DFT results

Nb2Te5Zn2 in P1
functional: r2SCAN+rVV10
cell volume V: 1196 Å³
number of atoms in the cell: 45
volume per atom: 26.57 Å³

MoRuHg in I4mm
functional: LDA
volume of the unit cell (Z = 2): 95.70 Å³

copper tantalum telluride (Cu3TaTe4) in Pc
functional: r²SCAN
unit-cell volume (Z = 2): 392.5 Å³
volume per atom: 24.53 Å³

Ga3InS8Sr2 in P222
functional: r²SCAN
unit cell volume: 341.7 Å³
number of atoms in the cell: 14
volume per atom: 24.41 Å³

MoSi2-type Au2Al in I4/mmm
functional: GGA-PBEsol
cell volume: 96.84 Å³
number of atoms in the cell: 6
volume per atom: 16.14 Å³

AlKS6Si2 in P1
functional: r2SCAN+rVV10
unit cell volume (10 atoms): 225.5 Å³

MoPt4Rh3 in I4/mmm
functional: GGA-PBEsol
unit cell volume: 230.7 Å³
number of formula units Z: 2
volume per atom: 14.42 Å³

strontium thiocyanate (Sr(SCN)2) in C2/m
functional: r²SCAN
cell volume V: 280.7 Å³
number of atoms in the cell: 14

NbS8Ta2Ti in Pmm2
functional: HSE06+D3(BJ)
remark: doubtful: the cell isn't fully relaxed
unit-cell volume (Z = 1): 220.6 Å³
volume per atom: 18.38 Å³

Be4TeO7 in P63mc
functional: r²SCAN
unit cell volume: 217.9 Å³
number of formula units Z: 2

Fe6Ge6Zr in P6/mmm
functional: r²SCAN
unit-cell volume (Z = 1): 180.7 Å³
volume per atom: 13.90 Å³

C3NbTa2Ti3 in P3m1
functional: PET-OMat-S (machine-learned potential)
unit cell volume: 122.5 Å³
number of formula units Z: 1
volume per atom: 13.62 Å³